DFT results

AgCdAlTe3 (space group Cm), (010) surface, 8.9 Å film | PBEsol | surface ionization potential 5.27 eV